{"formula": "BaGe6N8", "sg": "Imm2", "case": "holes", "xc": "r2SCAN+SOC", "Seebeck coefficient at 900 K (doping 1e+18 per cm³) [μV/K]": 794, "Seebeck coefficient at 900 K (doping 1e+19 per cm³) [μV/K]": 596, "Seebeck coefficient at 900 K (doping 1e+20 per cm³) [μV/K]": 398, "Seebeck coefficient at 900 K (doping 1e+21 per cm³) [μV/K]": 200}
{"formula": "Ba2UO2(PO4)2", "sg": "P-1", "case": "hole carriers", "xc": "HSE06+SOC", "remark": "The holes are so heavy that they may hop rather than move in bands, which the calculation assumes", "Seebeck coefficient at 900 K (doping 1e+18 per cm³) [μV/K]": 787, "Seebeck coefficient at 900 K (doping 1e+19 per cm³) [μV/K]": 589, "Seebeck coefficient at 900 K (doping 1e+20 per cm³) [μV/K]": 391, "Seebeck coefficient at 900 K (doping 1e+21 per cm³) [μV/K]": 197}